{"formula": "Sc2SiTe", "sg": "R-3m, no. 166", "xc": "r²SCAN", "bulk modulus [GPa]": 72}
{"formula": "PbTe(110) [Fm-3m] grown on CuInSe2(110) [I-42d]", "xc": "r2SCAN+rVV10", "work of separation [J/m²]": 0.482, "shortest distance across [Å]": 2.86, "interface dipole [eV]": -0.852}
{"formula": "Cd(NH2)I", "sg": "Pmma", "xc": "r2SCAN with spin–orbit coupling", "r2SCAN gap with the coupling [eV]": 2.73}
{"formula": "rhombohedral Ni3C", "case": "+2.4% (0001) biaxial strain, out-of-plane dimension fixed", "xc": "GGA-PBEsol", "remark": "without LO-TO splitting", "highest zone-center phonon [cm-1]": 675}
{"formula": "CuAlTeS", "sg": "Cc, no. 9", "xc": "r²SCAN", "remark": "signs depend on the cell's orientation", "electrons' part of the Pockels coefficient (r53) [pm/V]": 1.04, "electrons' part of the Pockels coefficient (r42) [pm/V]": -0.55, "electrons' part of the Pockels coefficient (r31) [pm/V]": 1.04, "electrons' part of the Pockels coefficient (r23) [pm/V]": -0.54}
{"formula": "Rb2LaBiTe3S", "sg": "Pm, no. 6", "xc": "GGA-PBEsol", "mean electronic relative permittivity": 7.621, "long-wavelength refractive index (mean over directions)": 2.761}
{"formula": "BaAu2BiSb", "sg": "P4/nmm, no. 129", "case": "121Sb nuclear gamma resonance (NGR) spectrum", "xc": "r2SCAN+rVV10", "isomer shift against InSb (Sb) [mm/s]": 0.52, "quadrupole coupling (Sb) [mm/s]": -1.04, "field gradient Vzz (Sb) [×10²¹ V/m²]": 2.37, "field gradient's asymmetry (Sb)": 0.00}
{"formula": "Sc3Co2Al", "sg": "P4/mmm, no. 123", "xc": "r²SCAN", "quadrupole coupling size (Al) [MHz]": 3.48, "highest NQR line (Al) [MHz]": 1.05}
{"formula": "Li3Sn", "sg": "Fm-3m, no. 225", "xc": "TM", "volume [Å³/atom]": 16.8}
{"formula": "LaIrPN", "sg": "P4/nmm, no. 129", "xc": "r²SCAN", "field gradient Vzz (N) [×10²¹ V/m²]": 1.72, "field gradient's asymmetry (N)": 0.00, "quadrupole coupling size (N) [MHz]": 0.852, "highest NQR line (N) [MHz]": 0.639}
{"formula": "Ga4AlBAs6", "sg": "P3m1, no. 156", "xc": "PET-MAD-S 1.6 (machine-learned potential)", "lowest optical phonon at the zone centre (negative if imaginary) [cm⁻¹]": 42.06, "mean lattice thermal conductivity at 300 K [W/(m K)]": 19.66, "lattice thermal conductivity across the c axis at 300 K [W/(m K)]": 21.24, "lattice thermal conductivity along the c axis at 300 K [W/(m K)]": 16.50, "mean lattice thermal conductivity at 300 K with a single isotope of each element [W/(m K)]": 19.97}
{"formula": "CdHg4S5", "sg": "I-4", "xc": "r²SCAN", "remark": "without LO-TO splitting", "highest zone-center phonon [cm-1]": 280}